| formula | space group | theory | volume of the unit cell (20 atoms) [Å³] |
|---|---|---|---|
| monoclinic Ni1 P1 S3 | C2/m | LDA | 337.6 |